| crystal | space group | functional | result |
|---|---|---|---|
| Hf2RuNi | #123 | PET-OMAD-S (machine-learned potential) | conventional cell volume 64.45 Å³; number of atoms in the cell 4 |
| MoSiAs | #129 | PBEsol | conventional cell volume (6 atoms) 90.57 Å³ |
| TcPdO4 | P21/c | r²SCAN | conventional cell volume 130.8 Å³; number of atoms in the cell 12 |
| 2H-WSeS | P63mc | r2SCAN+D4 | conventional cell volume 116.6 Å³; number of formula units Z 2 |
| PbSb2Te4 | #166 | r2SCAN+rVV10 | conventional cell volume (hexagonal axes, Z = 3) 692.4 Å³; volume per atom 32.97 Å³ |
| zinc blende ZnSe | - | r²SCAN | conventional cell volume 181.8 Å³; number of formula units Z 4; volume per atom 22.73 Å³ |
| Zr4Ir2Co | #166 | PET-OMat-S (machine-learned potential) | conventional cell volume (hexagonal axes, 21 atoms) 405.6 Å³ |
| TlLiCu2Br4 | #23 | HSEsol | conventional cell volume (Z = 2) 433.3 Å³ |